First-principles data

Calculations on α-Sn (Fd-3m) with LAK yield a unit-cell volume of 304.4 Å³ and a number of atoms in the cell of 8.
With r²SCAN, we obtain for LaSi2TaO8 (I-4m2) a unit-cell volume of 283.2 Å³ and a number of formula units Z of 2.
Calculations on potassium thallium indium fluoride (KTlInF$_{7}$) (Amm2, orthorhombic) with SevenNet-l3i5 (machine-learned potential) yield a unit-cell volume of 331.2 Å³ and a number of atoms in the cell of 20.
Calculations on BaBAsO5 (P3121) with r²SCAN yield a unit-cell volume of 330.5 Å³, a number of formula units Z of 3 and a volume per atom of 13.77 Å³.
Calculations on hafnium oxide (HfO$_{2}$) (P$\bar{3}$m1, trigonal) with r2SCAN+rVV10 yield a unit-cell volume of 40.58 Å³ and a number of atoms in the cell of 3.
Calculations on intermetallic Rh$_{3}$Pd (I4/mmm, tetragonal) with MACE-MPA-0 (machine-learned potential) yield a unit-cell volume of 115.3 Å³ and a number of atoms in the cell of 8.
With PBE+D3(BJ), we obtain for InGa5Se4S2 (Cm) a unit-cell volume (Z = 2) of 585.3 Å³.
With r²SCAN, we obtain for intermetallic Ti$_{3}$NbRu$_{4}$ (P4/mmm, tetragonal) a unit-cell volume of 117.9 Å³ and a number of atoms in the cell of 8.
With r2SCAN+SOC, we obtain for intermetallic CaIrZn$_{2}$ (Cmcm, orthorhombic) a unit-cell volume of 305.2 Å³ and a number of atoms in the cell of 16.
Calculations on sodium tantalum niobium oxide (Na$_{2}$TaNbO$_{6}$) (R3, rhombohedral) with PBEsol yield a unit-cell volume (hexagonal axes) of 356.7 Å³ and a number of formula units Z of 3.
Calculations on LBO (LiB$_{3}$O$_{5}$) (Pna2$_{1}$, orthorhombic) with LDA yield a unit-cell volume of 308.5 Å³, a number of formula units Z of 4 and a volume per atom of 8.570 Å³.
With PBEsol, we obtain for Ag2In (Immm) a unit-cell volume (6 atoms) of 110.5 Å³ and a volume per atom of 18.41 Å³.
Calculations on intermetallic Ni$_{6}$Cu$_{5}$Al (Immm, orthorhombic) with EAM (force field) yield a unit-cell volume of 278.3 Å³, a number of atoms in the cell of 24 and a volume per atom of 11.60 Å³.
With HSE06, we obtain for HgMg$_{3}$O$_{2}$F$_{4}$ (Ibca, orthorhombic) a unit-cell volume of 992.8 Å³ and a number of formula units Z of 8.
With GFN1-xTB (tight binding), we obtain for tungsten sulfide (WS$_{2}$) (P$\bar{3}$m1, trigonal) a unit-cell volume of 48.86 Å³, a number of formula units Z of 1 and a volume per atom of 16.29 Å³.
Calculations on intermetallic YPtGa (P$\bar{6}$2m, hexagonal) with r²SCAN yield a unit-cell volume of 175.9 Å³ and a number of formula units Z of 3.